DFT results

| crystal | functional | remark | hole barrier from the lower sheet into the upper [eV] |
|---|---|---|---|
| HfSe<sub>2</sub>/MoSi<sub>2</sub>N<sub>4</sub> van der Waals heterostructure | r2SCAN+rVV10 with HSE06 band edges | this method failed a lab check: barrier for holes | -0.090 |
| MgAl2S4 on SnSb2Te4 | r2SCAN+rVV10 with HSE06 band edges | this method failed a lab check: barrier for holes | 0.989 |
| HfSe<sub>3</sub>/phosphorene van der Waals heterostructure | r2SCAN+rVV10 with HSE06 band edges | this method failed a lab check: barrier for holes | 0.324 |
| WTeS on ZrS2 | r2SCAN+rVV10 with HSE06 band edges | this method failed a lab check: barrier for holes | -0.930 |
| SnS2 on GeI2 | r2SCAN+rVV10 with HSE06 band edges | this method failed a lab check: barrier for holes | 1.094 |
| MoTeSe/HfSe<sub>2</sub> van der Waals heterostructure | r2SCAN+rVV10 with HSE06 band edges | this method failed a lab check: barrier for holes | -0.093 |
| Bi2Te2S on PtO2 | r2SCAN+rVV10 with HSE06 band edges | this method failed a lab check: barrier for holes | -2.255 |
| CdCl<sub>2</sub>/GaS van der Waals heterostructure | r2SCAN+rVV10 with HSE06 band edges | this method failed a lab check: barrier for holes | 2.12 |
| SnO/Bi<sub>2</sub>Te<sub>2</sub>S van der Waals heterostructure | r2SCAN+rVV10 with HSE06 band edges | this method failed a lab check: barrier for holes | 0.517 |
| GaS/PtO<sub>2</sub> van der Waals heterostructure | r2SCAN+rVV10 with HSE06 band edges | this method failed a lab check: barrier for holes | -1.38 |
| SnSe<sub>2</sub>/SnS van der Waals heterostructure | r2SCAN+rVV10 with HSE06 band edges | unreliable, as it has next to no gap; this method failed a lab check: barrier for holes | 0.817 |
| TiNBr/SnS van der Waals heterostructure | r2SCAN+rVV10 with HSE06 band edges | unreliable, as it has next to no gap; this method failed a lab check: barrier for holes | 1.086 |
| PbO on MoSe2 | r2SCAN+rVV10 with HSE06 band edges | this method failed a lab check: barrier for holes | -0.0865 |
| InSe on SnSe | r2SCAN+rVV10 with HSE06 band edges | this method failed a lab check: barrier for holes | 1.721 |
| SnO/PbFI van der Waals heterostructure | r2SCAN+rVV10 with HSE06 band edges | this method failed a lab check: barrier for holes | -0.866 |
| antimonene/ZrNCl van der Waals heterostructure | r2SCAN+rVV10 with HSE06 band edges | this method failed a lab check: barrier for holes | -2.58 |